DFT results

| formula | space group | method | result |
|---|---|---|---|
| Cr2UTcO8 | Cmmm | r²SCAN+U | mean atoms-in-molecules (AIM) charge on Cr 1.92 e; mean atoms-in-molecules (AIM) charge on U 2.97 e; mean atoms-in-molecules (AIM) charge on Tc 2.11 e; mean atoms-in-molecules (AIM) charge on O -1.12 e |
| NbCuSi2 | P4/nmm, #129 | DFT (r2SCAN) | mean atoms-in-molecules (AIM) charge on Nb 0.96 e; mean atoms-in-molecules (AIM) charge on Cu -0.21 e; mean atoms-in-molecules (AIM) charge on Si -0.37 e |
| Ti5Pd4In | Pmmm, #47 | DFT (r2SCAN) | mean atoms-in-molecules (AIM) charge on Ti 1.20 e; mean atoms-in-molecules (AIM) charge on Pd -1.30 e; mean atoms-in-molecules (AIM) charge on In -0.78 e |
| Bi2MgRuO6 | P21/c, #14 | DFT (r2SCAN) | mean atoms-in-molecules (AIM) charge on Bi 1.94 e; mean atoms-in-molecules (AIM) charge on Mg 1.76 e; mean atoms-in-molecules (AIM) charge on Ru 1.80 e; mean atoms-in-molecules (AIM) charge on O -1.24 e |
| C2HCsN8 | Pc | r²SCAN+rVV10 | mean atoms-in-molecules (AIM) charge on Cs 0.90 e; mean atoms-in-molecules (AIM) charge on C 1.07 e; mean atoms-in-molecules (AIM) charge on N -0.45 e; mean atoms-in-molecules (AIM) charge on H 0.58 e |
| BaSr3Ga | C2/m | DFT (r2SCAN) | mean atoms-in-molecules (AIM) charge on Ba 0.86 e; mean atoms-in-molecules (AIM) charge on Sr 0.55 e; mean atoms-in-molecules (AIM) charge on Ga -2.50 e |
| SrLaAlS4 | P21/m | DFT (r2SCAN) | mean atoms-in-molecules (AIM) charge on Sr 1.60 e; mean atoms-in-molecules (AIM) charge on La 1.95 e; mean atoms-in-molecules (AIM) charge on Al 2.35 e; mean atoms-in-molecules (AIM) charge on S -1.47 e |
| Rb2PbBr3Cl | Immm | r²SCAN+rVV10 | mean atoms-in-molecules (AIM) charge on Rb 0.88 e; mean atoms-in-molecules (AIM) charge on Pb 1.21 e; mean atoms-in-molecules (AIM) charge on Br -0.74 e; mean atoms-in-molecules (AIM) charge on Cl -0.75 e |
| K2HgZn3F12 | C2/m, #12 | DFT (r2SCAN) | mean atoms-in-molecules (AIM) charge on K 0.93 e; mean atoms-in-molecules (AIM) charge on Hg 1.56 e; mean atoms-in-molecules (AIM) charge on Zn 1.63 e; mean atoms-in-molecules (AIM) charge on F -0.69 e |
| RbSnBr2Cl | I4/mcm, #140 | r²SCAN+rVV10 | mean atoms-in-molecules (AIM) charge on Rb 0.89 e; mean atoms-in-molecules (AIM) charge on Sn 1.24 e; mean atoms-in-molecules (AIM) charge on Br -0.69 e; mean atoms-in-molecules (AIM) charge on Cl -0.75 e |
| CaLaC4 | C2/m, #12 | DFT (r2SCAN) | mean atoms-in-molecules (AIM) charge on Ca 1.54 e; mean atoms-in-molecules (AIM) charge on La 1.90 e; mean atoms-in-molecules (AIM) charge on C -0.86 e |
| Ni5Ge3 | Cmmm, #65 | DFT (r2SCAN) | mean atoms-in-molecules (AIM) charge on Ni -0.08 e; mean atoms-in-molecules (AIM) charge on Ge 0.14 e |